Computed values

crystal  space group  case  functional  remark  result
barium bismuth fluoride (Ba2BiF2)  I4/mmm  (100) facet  r²SCAN+rVV10  -  work function Φ 2.39 eV
calcium zinc bismuth antimonide (Ca2ZnBiSb)  Pmmn  -  r²SCAN+rVV10  -  B/G 1.68; longitudinal speed of sound 3.68 km/s; transverse sound velocity 2.12 km/s; vm 2.35 km/s; Debye temperature θD 229 K; minimal lattice thermal conductivity (k_min) 0.47 W/(m K)
BaPt2Cu3  P6/mmm  -  PET-OMat-S (machine-learned potential)  -  ΔHf -0.28 eV atom⁻¹
selenium(IV) oxide  Pmc21  (010) in-plane biaxial strain of +2%  GAM  -  me* 1.27 m0
a-Ge29Si35Se36  -  -  r²SCAN with HSE06's shift  a learned potential made the glass; this method failed a lab check: Tauc gap, between like materials  theoretical optical band gap (Tauc) 1.178 eV
strontium yttrium cobalt oxide (SrYCoO4)  I4mm  -  r²SCAN+U  -  shear modulus 107 GPa; elastic modulus (E) 266 GPa; Poisson coefficient 0.24; mass per unit volume 5.99 g cm⁻³; bulk modulus 171 GPa; universal anisotropy index A^U 0.26
gallium tin fluoride (GaSnF4)  C2/m  electron carriers  HSE06 + SOC  -  S (900 K, doping 1e+18 cm⁻³) -718 uV/K; S (900 K, doping 1e+19 cm⁻³) -520 uV/K; S (900 K, doping 1e+20 cm⁻³) -325 uV/K; S (900 K, doping 1e+21 cm⁻³) -145 uV/K
Ti5Ru6 intermetallic  Immm  (100) in-plane biaxial strain of -1%  DFT (PBEsol)  -  cell volume per atom 14.6 Å³/atom
SrCdAsH  P63mc  -  DFT (r2SCAN)  -  electric field gradient Vzz at Sr -0.097 ×10²¹ V/m²; EFG asymmetry (Sr) 0.00; magnitude of CQ(Sr) 0.716 MHz; frequency of the uppermost Sr NQR line 0.119 MHz; electric field gradient Vzz at Cd -2.31 ×10²¹ V/m²; EFG asymmetry (Cd) 0.00
Hg2NiTeO6  R-3  -  N12-SX  not the ground state  theoretical largest energy gap near the Fermi level 1.803 eV; theoretical energy separation between the highest filled and lowest empty states 1.803 eV; largest single-site spin moment (m_max) 1.739 μB
amorphous Ge34S37Te29  -  -  r²SCAN+rVV10  a learned potential made the glass  mass density ρm 4.079 g cm⁻³; elastic modulus (E) 20.929 GPa; average number of nearest neighbors per atom 2.680; average bond length d_avg 2.417 Å; energy of formation -0.130 eV atom⁻¹
sodium platinum selenide (Na2PtSe2)  Cmc21  Se_i, at the chemical potential limit most favorable to the defect  r²SCAN with HSE06 band edges  further charges may be stable  E_form (EF at midgap) 1.17 eV
CaMg6Cu6 intermetallic  Immm  -  DFT (r2SCAN)  -  average partial charge on calcium by Bader partitioning 1.28 e; average partial charge on magnesium by Bader partitioning 1.37 e; average partial charge on copper by Bader partitioning -1.58 e
titanium tungsten molybdenum carbide (Ti2WMoC3)  Cm  -  DFT (r2SCAN)  -  bandgap calculated with spin–orbit coupling (SOC) 0.00 eV
potassium scandium chloride (K3ScCl6)  R-3  -  HSE12  -  cell volume per atom 31.0 Å³/atom
Ba5Sn2Bi5 intermetallic  C2/m  -  r²SCAN+rVV10  -  electric field gradient Vzz at Sn -19.6 ×10²¹ V/m²; EFG asymmetry (Sn) 0.28
strontium iridium oxide (Sr3IrO6)  P21/c  Y_Sr (8-fold site), 1 out of 12  DFT (r2SCAN)  not the ground state  net μ_spin per cell 11 μB; largest single-site spin moment (m_max) 1.315 μB
iron cobalt silicide (Fe10Co3Si11)  P3  -  DFT (r2SCAN)  -  net magnetization 0.64 μB/atom
rubidium gold zirconium telluride (RbAuZrTe3)  P21/m  -  r²SCAN+rVV10  -  energy above the hull (EAH) 0.0 meV atom⁻¹; atomisation energy per atom 3.95 eV atom⁻¹; mass per unit volume 6.63 g cm⁻³; SOC-corrected formation energy -0.916 eV atom⁻¹
Zn2SiO4  I-42d  Al on Si's site  r²SCAN with HSE06 band edges  further charges may be stable  (0/1-) CTL above the VBM 1.64 eV; (0/1-) CTL below the CBM 3.09 eV
lanthanum zinc oxide (La2ZnO4)  P42/ncm  -  hybrid DFT (HSE06)  -  theoretical energy gap 3.09 eV
magnesium nickel arsenide (Mg2Ni3As)  P63/mmc  -  DFT (r2SCAN)  -  magnitude of CQ(Ni) 11.7 MHz; frequency of the uppermost Ni NQR line 6.39 MHz; electric field gradient Vzz at As -5.88 ×10²¹ V/m²; EFG asymmetry (As) 0.00; magnitude of CQ(As) 44.2 MHz; frequency of the uppermost As NQR line 22.1 MHz
Pr2Ta2O7Cl2  C2/m  -  GW (G0W0 from r²SCAN)  4f levels left out  theoretical lowest direct bandgap 5.32 eV; quasi-particle pole strength at the valence band top 0.76; QP weight at the CBM 0.81; bandgap calculated with spin–orbit coupling (SOC) 4.96 eV; theoretical SOC-corrected minimum direct gap 5.25 eV
vanadium selenide (VSe4)  C2/c  -  r²SCAN+rVV10  -  theoretical lowest direct bandgap 0.91 eV
Zn2Si5O12 (101) surface  P21  -  DFT (r2SCAN)  -  surface energy 0.99 J/m^2
amorphous 76.5HfO2·14.8Al2O3·8.6La2O3  -  -  r²SCAN with HSE06's shift  a learned potential made the glass  theoretical optical band gap (Tauc) 5.668 eV; n (λ = 633 nm) 2.013
lanthanum nickel antimonide (La6NiSb2)  P-62m  -  r²SCAN+rVV10  -  bulk modulus B 46 GPa
aluminum telluride (Al7Te10)  R32  (10-10) facet  r²SCAN+rVV10  -  surface energy 0.37 J/m^2
Zr3GeO8 (001) surface  I-42m  top layer 2 O, then ZrGe, from the bulk band edges  DFT (r2SCAN)  -  surface electron affinity χ 3.29 eV
lithium hexafluoroiridate(IV)  P42/mnm  -  DFT (r2SCAN)  -  me* 21.00 m0
silver iridium fluoride (AgIrF5)  C2/c  -  DFT (r2SCAN)  -  electric field gradient Vzz at Ag 4.24 ×10²¹ V/m²; EFG asymmetry (Ag) 0.60
ordered Rb0.5Na0.5TlBr4  I-4  -  r²SCAN+rVV10  -  closest Tl–Br contact distance 2.60 Å; closest Na–Br contact distance 3.12 Å; closest Rb–Br contact distance 3.32 Å